We ran RPBE on Er3Ru2GaGe2(100) surface (space group C2/m, no. 12) and found that its adsorption energy of whole N2 in RPBE is -0.57 eV.